Computed values

| Compound | Space group | Functional | Remark | Magnetic moment per atom [μ_B/atom] |
|---|---|---|---|---|
| Ti₄TaAl₃ | No. 140 | DFT (r2SCAN) | - | 0.00 |
| RbVS₂ | No. 15 | r²SCAN+rVV10 | - | 0.00 |
| YScN₂ | No. 166 | r²SCANh | - | 0.00 |
| Ni₃PdSi₄ | No. 11 | DFT (r2SCAN) | - | 0.00 |
| Ag6MnF12 | R-3 | r²SCAN+U | - | 0.05 |
| Al₂GeSe | No. 122 | r²SCAN+rVV10 | - | 0.00 |
| Co₃Ge | No. 221 | r²SCAN+SOC | - | 1.20 |
| La₂Ac₂AlN₃ | No. 107 | DFT (r2SCAN) | - | 0.00 |
| Zr3Co3Ge2As | P-62m | DFT (r2SCAN) | - | 0.00 |
| Zr₂Cr₄Zn₃N₃ | No. 15 | DFT (r2SCAN) | - | 0.00 |
| Sr₂Co₃ | No. 164 | r²SCAN+rVV10 | - | 0.00 |
| Y5BTe2 | Pbam | r²SCAN+rVV10 | - | 0.12 |
| Ir3Ge7-type trimolybdenum heptaantimonide | - | revPBE+D3 | - | 0.00 |
| La₅ZnSn₃ | No. 193 | DFT (r2SCAN) | - | 0.27 |
| CaV2O5 | Pmmn | DFT (r2SCAN) | - | 0.00 |
| Sr₃Nb₂CS₄ | No. 13 | r²SCAN+rVV10 | - | 0.00 |
| AgNi₄Se₈ | No. 216 | DFT (r2SCAN) | - | 0.00 |
| RaSrWO₅ | No. 62 | DFT (r2SCAN) | - | 0.00 |
| Sc₂Fe₂Si₂C | No. 12 | DFT (r2SCAN) | the magnetic order is undecided | 0.00 |
| Fr₂EuInI₆ | No. 225 | r²SCAN+rVV10 | - | 0.00 |
| ThSbI | No. 59 | optB86b-vdW | - | 0.00 |
| vanadium(IV) oxyfluoride (VOF₂) | No. 5 | r²SCAN+U | - | 0.08 |
| NbCoAs | Pnma | DFT (r2SCAN) | - | 0.27 |
| MgIrRuMnC | Pmmm | DFT (PBEsol) | not the ground state | 0.53 |